DFT results

Within PET-OMat-S (machine-learned potential), CoNiCu₃ (No. 44) is found to have a GH of 63.92 GPa, a polycrystalline Young's modulus (Hill) of 169.8 GPa, a Poisson's ratio (Voigt–Reuss–Hill average) of 0.329, a polycrystalline longitudinal sound velocity of 5.276 km s⁻¹, a transverse acoustic velocity vT in polycrystalline form of 2.666 km s⁻¹ and a θD from elastic constants of 395.6 K.